USc₂Tl₃Te₆ (#12) was studied in r²SCAN+rVV10, where its energy above hull equals 10 meV/atom, its cohesive energy equals 4.03 eV/atom, its density equals 7.23 g/cm³ and its formation energy with spin-orbit coupling equals -0.943 eV/atom.
Within r²SCAN+rVV10, Ni(111) on Li2CO3(001) (zabuyelite structure) (remark: this method failed a lab check: a work of adhesion's change between two substrates) is found to have a work of separation of 0.46 J/m², a work of adhesion (at most twice the metal's surface energy) of 0.46 J/m² and a contact angle of 145 degrees.
Within DFT-r2SCAN, Ga₄Pt₃Ca₂Si (#115) is found to have a formation energy of -0.79 eV/atom.
AlWCo₂ (#123) was studied in DFT-r2SCAN (remark: The state that began with all its spins parallel has lost its moments, and lies 62 meV per spin above this order in r2SCAN, which is far less than parallel spins do in the model. So its spins don't follow the model, and none of these values can be relied on), where its Neel temperature equals 406 K, its mean field temperature equals 636 K, its Curie Weiss temperature equals -765 K, its magnon bandwidth equals 405 meV and its fastest magnon speed equals 110 km/s.
Mg5HgSe4Te2 (P3m1) was studied in DFT-PBEsol, where its elastic Debye temperature equals 190.2 K.
Within r²SCAN+SOC, holes in C₁₀H₁₆Ag₂I₄N₄ (#2) is found to have a Seebeck coefficient at 300 K (doping 1e+18 per cm³) of 623 μV/K, a Seebeck coefficient at 300 K (doping 1e+19 per cm³) of 425 μV/K, a Seebeck coefficient at 300 K (doping 1e+20 per cm³) of 229 μV/K and a Seebeck coefficient at 300 K (doping 1e+21 per cm³) of 51 μV/K.
Within DFT-r2SCAN, Sc3Co8Zn (R3m) is found to have a nearest neighbours (Co–Co) of 2.38 Å, a nearest neighbours (Sc–Co) of 2.73 Å and a nearest neighbours (Co–Zn) of 2.76 Å.
Within DFT-PBEsol, BiInO3 (Pna21) is found to have a lowest optical phonon at the zone centre (negative if imaginary) of 63.94 cm⁻¹.
A (011̄2)-oriented surface of As₄S₁₀ (#161) was studied in DFT-r2SCAN, where its surface energy equals 0.02 J/m2.
Within DFT-r2SCAN, ordered ScRhGa₀.₅Al₁.₅ (#8) is found to have an electrons per atom (filled shells, Ga 4p) of 2.4, a band centre from the Fermi level (filled shells, Ga 4p) of -3.08 eV, an electrons per atom (filled shells, Al 3p) of 2.2 and a band centre from the Fermi level (filled shells, Al 3p) of -3.10 eV.
Within DFT-r2SCAN, AuTa₂C (#194) is found to have a shear modulus of 90.3 GPa, a Young's modulus of 240 GPa, a Poisson ratio of 0.33, a density of 16.1 g/cm³, a hydrostatic bulk modulus of 232 GPa and a universal anisotropy index of 0.01.
BeO (#87) was studied in GW (G0W0@HSE06), where its theoretical band gap equals 9.72 eV. Measurements on BeO (P63mc) find a band gap of 10.6 eV.